We ran DFT (r2SCAN) on Ba2Au7As (P-4m2) and found that its absolute value of the nuclear quadrupole coupling constant of arsenic is 82.4 MHz and its frequency of the uppermost As NQR line is 41.2 MHz.
When BaAg2GeSe2S2 (C2) is calculated with r2SCAN+rVV10, the absolute value of the nuclear quadrupole coupling constant of germanium is 9.99 MHz, the frequency of the uppermost Ge NQR line is 1.66 MHz, the electric field gradient V_zz at Se is 28.3 ×10²¹ V/m², the η_Q(Se) is 0.68, the electric field gradient V_zz at S is 12.7 ×10²¹ V/m² and the η_Q(S) is 0.66.
When CsNaThI6 (cesium sodium thorium iodide) (P-31c) is calculated with r2SCAN+rVV10, the absolute value of the nuclear quadrupole coupling constant of sodium is 0.103 MHz, the frequency of the uppermost Na NQR line is 0.051 MHz, the electric field gradient V_zz at Th is -6.19 ×10²¹ V/m², the η_Q(Th) is 0.00, the absolute value of the nuclear quadrupole coupling constant of thorium is 465 MHz and the frequency of the uppermost Th NQR line is 140 MHz.
We ran r2SCAN+rVV10 on Cs3Bi3SnS8 (cesium bismuth tin sulfide) (R-3m) and found that its absolute value of the nuclear quadrupole coupling constant of bismuth is 43.3 MHz, its frequency of the uppermost Bi NQR line is 6.77 MHz, its electric field gradient V_zz at Sn is 1.60 ×10²¹ V/m² and its η_Q(Sn) is 0.00.
When Bi2Ge2S5 (P-3m1) is calculated with r2SCAN+rVV10, the absolute value of the nuclear quadrupole coupling constant of germanium is 0.767 MHz and the frequency of the uppermost Ge NQR line is 0.128 MHz.
When ScPdPt (P63/mmc) is calculated with DFT (r2SCAN), the absolute value of the nuclear quadrupole coupling constant of palladium is 87.7 MHz and the frequency of the uppermost Pd NQR line is 26.3 MHz.
When Rb2LiLuSb2 (rubidium lithium lutetium antimonide) (Ibam) is calculated with r2SCAN+rVV10, the absolute value of the nuclear quadrupole coupling constant of lithium is 0.064 MHz, the frequency of the uppermost Li NQR line is 0.034 MHz, the electric field gradient V_zz at Lu is 10.8 ×10²¹ V/m², the η_Q(Lu) is 0.87, the absolute value of the nuclear quadrupole coupling constant of lutetium is 910 MHz and the frequency of the uppermost Lu NQR line is 179 MHz.
When the Ba-Cu-In-Sn compound BaCuInSn2 (Imm2) is calculated with DFT (r2SCAN), the absolute value of the nuclear quadrupole coupling constant of copper is 2.70 MHz, the frequency of the uppermost Cu NQR line is 1.55 MHz, the electric field gradient V_zz at In is 9.06 ×10²¹ V/m², the η_Q(In) is 0.58, the absolute value of the nuclear quadrupole coupling constant of indium is 169 MHz and the frequency of the uppermost In NQR line is 27.4 MHz.
We ran r2SCAN+U on ZnNiO(AsO4) (Pnma) and found that its absolute value of the nuclear quadrupole coupling constant of nickel is 10.2 MHz, its frequency of the uppermost Ni NQR line is 5.33 MHz, its electric field gradient V_zz at As is -2.67 ×10²¹ V/m², its η_Q(As) is 0.11, its absolute value of the nuclear quadrupole coupling constant of arsenic is 20.0 MHz and its frequency of the uppermost As NQR line is 10.0 MHz.
When Fe4ZnGaC2 (iron zinc gallium carbide) (P-6m2) is calculated with DFT (r2SCAN), the absolute value of the nuclear quadrupole coupling constant of gallium is 42.3 MHz, the frequency of the uppermost Ga NQR line is 21.2 MHz, the electric field gradient V_zz at C is 0.48 ×10²¹ V/m² and the η_Q(C) is 0.00.
We ran DFT (r2SCAN) on Nb3V2Si3 (niobium vanadium silicide) (P63/mcm) and found that its absolute value of the nuclear quadrupole coupling constant of vanadium is 5.37 MHz, its frequency of the uppermost V NQR line is 1.15 MHz, its electric field gradient V_zz at Si is 3.47 ×10²¹ V/m² and its η_Q(Si) is 0.30.
When Tutton salt Cs2Mn(SeO4)2·6H2O is calculated with r2SCAN+U, the absolute value of the nuclear quadrupole coupling constant of manganese is 19.1 MHz, the frequency of the uppermost Mn NQR line is 5.44 MHz, the electric field gradient V_zz at Se is -1.40 ×10²¹ V/m² and the η_Q(Se) is 0.82.
We ran r2SCAN+rVV10 on BaCaZn (P4/nmm) and found that its absolute value of the nuclear quadrupole coupling constant of calcium is 0.966 MHz and its frequency of the uppermost Ca NQR line is 0.207 MHz.
When CaLaNS (R3m) is calculated with DFT (r2SCAN), the absolute value of the nuclear quadrupole coupling constant of lanthanum is 33.1 MHz, the frequency of the uppermost La NQR line is 7.08 MHz, the electric field gradient V_zz at N is 1.09 ×10²¹ V/m², the η_Q(N) is 0.00, the absolute value of the nuclear quadrupole coupling constant of nitrogen is 0.537 MHz and the frequency of the uppermost N NQR line is 0.403 MHz.
When Ni9PdAl2 (P4/mmm) is calculated with DFT (r2SCAN), the absolute value of the nuclear quadrupole coupling constant of aluminum is 0.503 MHz and the frequency of the uppermost Al NQR line is 0.151 MHz.
When RbBCl3 (Pnnm) is calculated with r2SCAN+rVV10, the absolute value of the nuclear quadrupole coupling constant of boron is 2.46 MHz and the frequency of the uppermost B NQR line is 1.23 MHz.
When W2Ru5SiB2 (P4/mbm) is calculated with DFT (r2SCAN), the absolute value of the nuclear quadrupole coupling constant of boron is 0.204 MHz and the frequency of the uppermost B NQR line is 0.102 MHz.
When NaMnFe2(PO4)3 (C2/c) is calculated with r2SCAN+U, the absolute value of the nuclear quadrupole coupling constant of manganese is 23.5 MHz, the frequency of the uppermost Mn NQR line is 6.41 MHz, the electric field gradient V_zz at Fe is 2.43 ×10²¹ V/m² and the η_Q(Fe) is 0.25.
When C12H22IPSi (P21) is calculated with r2SCAN+rVV10, the absolute value of the nuclear quadrupole coupling constant of iodine is 43.9 MHz and the frequency of the uppermost I NQR line is 13.0 MHz.
We ran DFT (r2SCAN) on Li3CaCoN3 (R-3) and found that its absolute value of the nuclear quadrupole coupling constant of calcium is 1.92 MHz, its frequency of the uppermost Ca NQR line is 0.411 MHz, its electric field gradient V_zz at Co is 10.1 ×10²¹ V/m², its η_Q(Co) is 0.00, its absolute value of the nuclear quadrupole coupling constant of cobalt is 103 MHz and its frequency of the uppermost Co NQR line is 22.0 MHz.
We ran DFT (r2SCAN) on the Cr-Au-In compound CrAu8In2 (Immm) and found that its absolute value of the nuclear quadrupole coupling constant of indium is 183 MHz and its frequency of the uppermost In NQR line is 29.4 MHz.
When RbNaAgF6 (C2) is calculated with DFT (r2SCAN), the absolute value of the nuclear quadrupole coupling constant of sodium is 2.10 MHz, the frequency of the uppermost Na NQR line is 1.10 MHz, the electric field gradient V_zz at Ag is -19.6 ×10²¹ V/m² and the η_Q(Ag) is 0.02.
We ran r2SCAN+rVV10 on ZrNI (R-3m) and found that its absolute value of the nuclear quadrupole coupling constant of nitrogen is 0.633 MHz, its frequency of the uppermost N NQR line is 0.475 MHz, its electric field gradient V_zz at I is 17.7 ×10²¹ V/m², its η_Q(I) is 0.00, its absolute value of the nuclear quadrupole coupling constant of iodine is 294 MHz and its frequency of the uppermost I NQR line is 88.1 MHz.
When Zr2Ir5AlB2 (zirconium iridium aluminum boride) (P4/mbm) is calculated with DFT (r2SCAN), the absolute value of the nuclear quadrupole coupling constant of aluminum is 2.21 MHz, the frequency of the uppermost Al NQR line is 0.662 MHz and the η_Q(B) is 0.10.
When the Zr-Ti-Ir compound ZrTiIr2 (Cmcm) is calculated with DFT (r2SCAN), the absolute value of the nuclear quadrupole coupling constant of titanium is 12.7 MHz and the frequency of the uppermost Ti NQR line is 2.71 MHz.
We ran r2SCAN+rVV10 on RbKAs3 (rubidium potassium arsenide) (Fmmm) and found that its absolute value of the nuclear quadrupole coupling constant of potassium is 1.57 MHz and its frequency of the uppermost K NQR line is 0.787 MHz.
When Sr4Bi2S (strontium bismuth sulfide) (Cmce) is calculated with r2SCAN+rVV10, the absolute value of the nuclear quadrupole coupling constant of sulfur is 6.11 MHz and the frequency of the uppermost S NQR line is 3.16 MHz.
When RbNaCN2 (P2/c) is calculated with DFT (r2SCAN), the absolute value of the nuclear quadrupole coupling constant of nitrogen is 0.693 MHz and the frequency of the uppermost N NQR line is 0.588 MHz.
When Ba2GeSbTe5 (Cmc21) is calculated with r2SCAN+rVV10, the absolute value of the nuclear quadrupole coupling constant of antimony is 131 MHz and the frequency of the uppermost Sb NQR line is 37.0 MHz.
When CaMgIn3 (I-4m2) is calculated with DFT (r2SCAN), the absolute value of the nuclear quadrupole coupling constant of magnesium is 4.45 MHz and the frequency of the uppermost Mg NQR line is 1.33 MHz.
When CrTi3Te8 (chromium titanium telluride) (R-3m) is calculated with r2SCAN+rVV10, the absolute value of the nuclear quadrupole coupling constant of titanium is 16.8 MHz and the frequency of the uppermost Ti NQR line is 3.60 MHz.
When MnNiSi (manganese nickel silicide) (Pnma) is calculated with DFT (r2SCAN), the absolute value of the nuclear quadrupole coupling constant of nickel is 3.74 MHz, the frequency of the uppermost Ni NQR line is 1.97 MHz, the electric field gradient V_zz at Si is 0.81 ×10²¹ V/m² and the η_Q(Si) is 0.09.